First-principles data

compound  symmetry  method  result
TaNi₃  Fmmm  BEEF-vdW  volume of the conventional unit cell 200.1 Å³; number of formula units Z 4
B2 NiMn  Pm3̄m  SevenNet-0 (machine-learned potential)  volume of the conventional unit cell 24.80 Å³; number of atoms in the cell 2
delta-tungsten mononitride  P6̄m2  DFT (PBEsol)  volume of the conventional unit cell (2 atoms) 20.28 Å³
EuRuAs  P4/nmm  r²SCAN+D3(BJ)  volume of the conventional unit cell 122.9 Å³; number of formula units Z 2
Hf₂Mo₂C₃N  Pmmm  DFT (LDA)  volume of the conventional unit cell (8 atoms) 87.17 Å³
Mg₃ZnO₄  P4/mmm  r²SCAN+D4  volume of the conventional unit cell 74.68 Å³; number of formula units Z 1; volume per atom 9.335 Å³
CdSc₂S₄  I4̄  WC  volume of the conventional unit cell (Z = 2) 354.9 Å³
MgPt  P2₁3  TPSS  volume of the conventional unit cell (Z = 4) 130.0 Å³
FeMn  Pm-3m  MACE-MPA-0 (machine-learned potential)  volume of the conventional unit cell 22.19 Å³; number of atoms in the cell 2; volume per atom 11.09 Å³
InGaS₂  Pmn2₁  DFT (r2SCAN)  volume of the conventional unit cell 185.6 Å³; number of formula units Z 2
CaHfAu₈Sb₄  C2/m  DFT (PBE)  volume of the conventional unit cell 616.7 Å³; number of atoms in the cell 28
Nb₅B₈F₂  Immm  DFT (r2SCAN)  volume of the conventional unit cell 308.4 Å³; number of atoms in the cell 30
Ni₆AlSe₂  I4mm  DFT (PBEsol)  volume of the conventional unit cell 230.8 Å³; number of formula units Z 2
Ti₂Cu₂Ga  P4/mbm  DFT (r2SCAN)  volume of the conventional unit cell (10 atoms) 144.6 Å³
MnTe  P63/mmc  DFT (PBE)  volume of the conventional unit cell (4 atoms) 96.89 Å³
Co₂O(PO₄)  I4₁/amd  r²SCAN+U  volume of the conventional unit cell 344.3 Å³; number of atoms in the cell 32